Pt3Ir2Al (space group Cmmm) by LDA (remark: doubtful: it includes the strain energy of another functional's geometry) -> formation enthalpy -0.3 eV/atom
Ta3FeRu2 (space group P4/mmm) by r²SCAN -> shortest Ta–Fe distance 2.66 Å, shortest Ta–Ru distance 2.70 Å
V6FeIr (space group Amm2) by r²SCAN -> average net Bader charge per V atom 0.51 e, average net Bader charge per Fe atom -0.86 e, average net Bader charge per Ir atom -2.22 e
(0001)-oriented TiCrC2 surface (space group P6_3/mmc), Ti termination above C by r²SCAN -> vacuum work function 4.3 eV